DFT results

RuScCaSrO6(001) surface (space group #4) by DFT (r2SCAN) → specific surface energy 1.34 J m-2
AlKH4P4O14(-122) surface (space group #2), top layer H (out of HPO), then HO2 (out of HPO6), HPO, PO4 (out of HPO6), KAl, HPO6, PO (out of HPO) and HPO by r2SCAN+rVV10 → specific surface energy 0.52 J m-2
Cu2ZnGeTe4 (space group I-42m), (112) surface by DFT (r2SCAN) → specific surface energy 0.39 J m-2
rocksalt CdTe(221) surface by r2SCAN+rVV10 (remark: perhaps lowered by a distortion) → specific surface energy 0.49 J m-2
BaSiP2O8(112) surface (space group #12) by DFT (r2SCAN) → specific surface energy 0.84 J m-2
KBH4 (space group P42/nmc), (001) surface, 9.8 Å film by PBEsol+D3(BJ) (remark: doubtful: it includes the strain energy of another functional's geometry) → specific surface energy 0.27 J m-2
chalcopyrite BeGeP2(102) surface by r2SCAN+rVV10 → specific surface energy 1.33 J m-2
KSbTeO6(0001) surface (space group #188) by r2SCAN+rVV10 (remark: may be polar) → specific surface energy 1.05 J m-2
Sc2CuKSe4(130) surface (space group #63) by r2SCAN+rVV10 → specific surface energy 0.53 J m-2
IrSrBN(100) surface (space group #129), thickness t = 9.4 Å by r2SCAN+SOC (remark: doubtful: it includes the strain energy of another functional's geometry) → specific surface energy 1.63 J m-2
HfTe5(021) surface (space group #63), top layer half a plane of Te, then half a plane of Te and Te by r2SCAN+rVV10 → specific surface energy 0.26 J m-2
Au7Cu11Si2(001) surface (space group #8) by DFT (r2SCAN) → specific surface energy 1.15 J m-2